r²SCAN run on HfFePd6 (P4/mmm, tetragonal) finished: magnetisation μ0M = 0.43 T, spin polarization at EF = -16 %
r²SCAN run on Am3Si6N11 (P4bm, tetragonal) finished: magnetisation μ0M = 0.86 T
r²SCAN run on Sr2Ni8P (Amm2, orthorhombic) finished: magnetisation μ0M = 0.17 T, spin polarization at EF = -37 %
r²SCAN run on Ba4InGe3 (Pmm2, orthorhombic) finished: magnetisation μ0M = 0.020 T, spin polarization at EF = -44 %
r²SCAN run on La2ScGa2 (C2/m) finished: magnetisation μ0M = 0.033 T, spin polarization at EF = 20 %
r²SCAN run on CeReH9 (P6_3/mmc, hexagonal) finished: magnetisation μ0M = 0.24 T, spin polarization at EF = 10 %
r2SCAN+U run on Sr2Cu3O4I2 (I4/mmm, tetragonal) finished: magnetisation μ0M = 0.053 T
r2SCAN+U run on GaV3O8 (Cm, monoclinic) finished: magnetisation μ0M = 0.17 T
r2SCAN+U run on Co2FeF6 (C2/m, monoclinic) finished: magnetisation μ0M = 0.22 T
r²SCAN run on ordered Ba2Sn0.5Ge0.5 (C2/c, monoclinic) finished: magnetisation μ0M = 0.027 T, spin polarization at EF = 68 %
r²SCAN run on Co6Ni5Rh (Cmmm, orthorhombic) finished: magnetisation μ0M = 1.40 T, spin polarization at EF = -62 %
r2SCAN+rVV10 run on GdPuCl6 (C2, monoclinic) finished: magnetisation μ0M = 0.093 T
r²SCAN run on C15 TaCo2 (Fd-3m) finished: magnetisation μ0M = 0.95 T, spin polarization at EF = 28 %
r²SCAN run on CuCr5S8 (F-43m) finished: magnetisation μ0M = 0.71 T, spin polarization at EF = 100 %
r²SCAN run on Sc6AgGa3 (P2_1/m, monoclinic) finished: magnetisation μ0M = 0.081 T, spin polarization at EF = 18 %
r²SCAN run on AgMnSe2 (P-3m1, trigonal) finished: magnetisation μ0M = 0.57 T, spin polarization at EF = 100 %
r²SCAN run on Sc6HfZr2 (C2/m, monoclinic) finished: magnetisation μ0M = 0.16 T, spin polarization at EF = 0.0 %
r2SCAN+U run on CrPaRuO6 (P-31c, trigonal) finished: magnetisation μ0M = 0.11 T
r²SCAN run on BiAm3Sn4O14 (R-3m) finished: magnetisation μ0M = 0.71 T
r2SCAN+rVV10 run on Rb5ZnO2Te (P4/mmm, tetragonal) finished: magnetisation μ0M = 0.033 T, spin polarization at EF = 10 %
r2SCAN+rVV10 run on K2Pu2Cl7 (Cmmm, orthorhombic) finished: magnetisation μ0M = 0.39 T, spin polarization at EF = 100 %
r2SCAN+rVV10 run on CeYAs2 (R-3m, rhombohedral) finished: magnetisation μ0M = 0.10 T, spin polarization at EF = 85 %
r2SCAN+rVV10 run on Ag2CrV2Te6 (C2/m, monoclinic) finished: magnetisation μ0M = 0.27 T, spin polarization at EF = 57 %
r2SCAN+U run on Ce4ReBr5 (C2/m) finished: magnetisation μ0M = 0.16 T, spin polarization at EF = -2 %